r²SCAN gives lanthanum magnesium beryllium hydride (LaMgBeH7) [#19] a unit cell volume (40 atoms) of 363.2 Å³.
GGA-PBEsol predicts that silicon(IV) oxide (SiO2) [#33] has a unit cell volume of 182.6 Å³ and a number of formula units Z of 4.
HSE predicts that Pt7Al intermetallic [#225] has a unit cell volume of 477.8 Å³, a number of formula units Z of 4 and a volume per atom of 14.93 Å³.
r²SCAN predicts that Ni6BAs2 [P-62m] has a conventional cell volume of 97.56 Å³ and a number of atoms in the cell of 9.
GGA-PBE gives scheelite-type CaMoO4 [I41/a] a volume of the unit cell of 323.3 Å³, a number of formula units Z of 4 and a volume per atom of 13.47 Å³.
r²SCAN gives Hg2ZnS2Se [#107] a volume of the unit cell of 250.0 Å³ and a number of atoms in the cell of 12.
DFT-LDA predicts that MoAl [Pm-3m] has a unit cell volume of 29.13 Å³, a number of formula units Z of 1 and a volume per atom of 14.57 Å³.
RPBE gives CsRbBr2 [R-3m] a unit cell volume (hexagonal axes, 12 atoms) of 620.0 Å³ and a volume per atom of 51.67 Å³.
GGA-PBE predicts that Ti2HfCN2 [P3m1] has a conventional cell volume (6 atoms) of 63.42 Å³.
GGA-PBEsol predicts that Ti2TaVC4 [P2/m] has a conventional cell volume of 79.15 Å³ and a number of atoms in the cell of 8.
r2SCAN+rVV10 gives Cs2PbBi2Te5 [R3m] a cell volume V (hexagonal axes, 30 atoms) of 1176 Å³.
r2SCAN+rVV10 predicts that rubidium holmium cadmium bromide (RbHoCdBr6) [#163] has a volume of the conventional unit cell (18 atoms) of 649.1 Å³.
GGA-PBEsol gives NiIn2 intermetallic [#123] a conventional cell volume of 57.56 Å³, a number of atoms in the cell of 3 and a volume per atom of 19.19 Å³.
DFT-LDA predicts that nickel monogermanide (NiGe) [#194] has a unit-cell volume (4 atoms) of 53.01 Å³.
HSE gives lanthanum cobalt manganese oxide (La2CoMnO6) [#14] a volume of the conventional unit cell of 235.0 Å³ and a number of atoms in the cell of 20.
r²SCAN gives BaScTi2O6 [P4/mmm] a volume of the conventional unit cell (10 atoms) of 119.1 Å³ and a volume per atom of 11.91 Å³.